Simulation summary

Within DFT (r2SCAN), YAu2 (I4/mmm, tetragonal) is found to have a rms displacement at 298 K (Y, c) of 0.080 Å, a rms displacement at 298 K (Y, perpendicular to c) of 0.080 Å, a rms displacement at 298 K (Au, c) of 0.084 Å and a rms displacement at 298 K (Au, perpendicular to c) of 0.105 Å.

Within DFT (r2SCAN), K5Hf2F13 (C2/m, monoclinic) is found to have a rms displacement at 298 K (F, a) of 0.147 Å, a rms displacement at 298 K (F, b) of 0.136 Å and a rms displacement at 298 K (F, c) of 0.137 Å.